First-principles data

* MgVC2O6 [R-3, No. 148]: r²SCAN+U phonon contribution to the entropy (T = 50 K) 3 J/(mol K), phonon contribution to the entropy (T = 100 K) 23 J/(mol K), phonon contribution to the entropy (T = 200 K) 80 J/(mol K), phonon contribution to the entropy (T = 298 K) 133 J/(mol K), phonon contribution to the entropy (T = 600 K) 257 J/(mol K), phonon contribution to the entropy (T = 1000 K) 368 J/(mol K)
* V3MnO8 [Cm, No. 8]: r²SCAN+U phonon contribution to the entropy (T = 50 K) 8 J/(mol K), phonon contribution to the entropy (T = 100 K) 42 J/(mol K), phonon contribution to the entropy (T = 200 K) 130 J/(mol K), phonon contribution to the entropy (T = 298 K) 209 J/(mol K), phonon contribution to the entropy (T = 600 K) 385 J/(mol K), phonon contribution to the entropy (T = 1000 K) 530 J/(mol K)
* V2Ga4O9 [P-3c1, No. 165]: r²SCAN+U phonon contribution to the entropy (T = 50 K) 9 J/(mol K), phonon contribution to the entropy (T = 100 K) 46 J/(mol K), phonon contribution to the entropy (T = 200 K) 153 J/(mol K), phonon contribution to the entropy (T = 298 K) 252 J/(mol K), phonon contribution to the entropy (T = 600 K) 476 J/(mol K), phonon contribution to the entropy (T = 1000 K) 657 J/(mol K)
* Cd5TeS4 [R3m, No. 160]: r²SCAN+rVV10 phonon contribution to the entropy (T = 50 K) 79 J/(mol K), phonon contribution to the entropy (T = 100 K) 168 J/(mol K), phonon contribution to the entropy (T = 200 K) 302 J/(mol K), phonon contribution to the entropy (T = 298 K) 392 J/(mol K), phonon contribution to the entropy (T = 600 K) 561 J/(mol K), phonon contribution to the entropy (T = 1000 K) 687 J/(mol K)